Calculated properties

Within LAK, Ba2 C6 Mg1 N6 O6 (R-3, No. 148) (remark: doubtful: it includes the strain energy of another functional's geometry) is found to have a formation energy of -1.41 eV/atom.
Pd2 Rh1 Y8 (C2/m, No. 12) was studied in r²SCAN, where its mean Bader charge (Y) equals 1.14 e, its mean Bader charge (Rh) equals -3.35 e and its mean Bader charge (Pd) equals -2.89 e.
Within r²SCAN, Mn1 Nb1 Sb1 (F-43m, No. 216) is found to have a largest atomic moment of 2.16 μB, a magnetisation of 0.21 T and a size of the spin polarisation at Fermi level of 100 %.
Within r²SCAN, PbC4NH5S2 (P-1) is found to have an energy above hull of 148 meV/atom, a cohesive energy of 4.41 eV/atom, a density of 3.29 g/cm³ and a formation energy with spin-orbit coupling of -0.116 eV/atom.
Pt2 Sn1 Tm1 (P63/mmc, No. 194) was studied in r²SCAN, where its resistivity at 300 K (a) equals 13 μΩ cm and its resistivity at 300 K (c) equals 38 μΩ cm.
Within AM05, Rh2Si (Pnma) is found to have a formation energy of -0.80 eV/atom.
the rock-salt tantalum(IV) carbide(111) surface (top layer half a layer of Ta, then C) was studied in r²SCAN, where its work function equals 3.86 eV. When TaC (Fm-3m) is measured, the work function is 3.8 eV.
Within r²SCAN, As3 Cu1 Ge2 (Cc, No. 9) is found to have a density of 5.45 g/cm³, an energy above competing phases of -15 meV/atom and a states at Fermi level of 0.03 per eV per atom.